Calculated properties

| compound | case | theory | remark | net spin moment at charge +3 [Bohr magnetons] |
|---|---|---|---|---|
| monoclinic HfO2 | substitutional magnesium on the hafnium site adjacent to substitutional nitrogen on the oxygen site | hybrid DFT (HSE06) | Mg_Hf–N_O(+3) has rearranged away from the named sites | 0 |